First-principles data

When ML α-In2Se3 (tetrahedral indium down) supported on AuIn2(111) is calculated with r2SCAN+rVV10, the Wad (unrelaxed) is 0.341 J/m^2, the out-of-plane spacing between the 2D layer and the electrode is 2.91 angstrom, the WF of the contact is 4.213 eV and the vacuum level change (sheet-covered minus bare surface) is 1.296 eV.
When hexagonal WSi2 in P6222 (+2% biaxial strain in the (10-10) plane) is calculated with r2SCAN meta-GGA, the calculated lowest direct band-gap energy E_dir is 0.724 eV.
When n-type conduction in monoclinic Bi3SbS6 in P21/m is calculated with r2SCAN+SOC (remark: The undoped crystal's own electrons and holes change the coefficient by 10 μV/K or more up to 10¹⁸ per cm³ at 900 K, and the second set's often at heavier doping and lower temperature too. Those values hang on the gap, and on giving electrons and holes the same relaxation time. r2SCAN usually makes a gap too narrow. HSE06 gives these bands a gap of 1.19 eV), the (PF/τ)_max (300 K) is 5.5 ×10¹⁰ W/(m K² s), the (PF/τ)_max (600 K) is 9.8 ×10¹⁰ W/(m K² s) and the (PF/τ)_max (900 K) is 14 ×10¹⁰ W/(m K² s).
We ran r2SCAN meta-GGA on Rb3Ag2HAs4O14 in P-1 and found that its hull distance is 5 meV atom⁻¹, its E_coh per atom is 3.91 eV atom⁻¹ and its ρ is 4.14 g/cm3.